DFT results

formula & space group & functional & Bader partial charge averaged over N sites [e] & Bader partial charge averaged over H sites [e] & Bader partial charge averaged over Mn sites [e] & Bader partial charge averaged over C sites [e] & Bader partial charge averaged over O sites [e] \\
\hline
C12H8MnN2O4 & C2/c & r²SCAN+rVV10 & -1.35 & 0.10 & 1.61 & 0.46 & -1.29 \\